With GGA-PBEsol, we obtain for Co3CuInSn (P3m1) a conventional cell volume (6 atoms) of 79.51 Å³. With r²SCAN, we obtain for ZnAl2Se4 (I-4) a conventional cell volume of 338.7 Å³ and a number of atoms in the cell of 14. With PET-OMat-S (machine-learned potential), we obtain for Ba2GeSe4 (P21/m, monoclinic) a conventional cell volume (14 atoms) of 456.5 Å³ and a volume per atom of 32.61 Å³. Calculations on TiMo3 (P4/mmm) with EAM (force field) yield a conventional cell volume of 63.80 Å³, a number of formula units Z of 1 and a volume per atom of 15.95 Å³. With GGA-PBEsol, we obtain for Cu2TlAlSeS3 (P1) a conventional cell volume (8 atoms) of 164.7 Å³. Calculations on Cl4MgZn (Cmmm, orthorhombic) with PBEsol+D3(BJ) yield a conventional cell volume of 243.9 Å³, a number of formula units Z of 2 and a volume per atom of 20.32 Å³. Calculations on GeO6Sr2Ti (Fm-3m, cubic) with HSEsol yield a conventional cell volume of 443.2 Å³, a number of formula units Z of 4 and a volume per atom of 11.08 Å³. With r2SCAN+rVV10, we obtain for Rb2Na2TeS (P4mm) a conventional cell volume (6 atoms) of 191.0 Å³.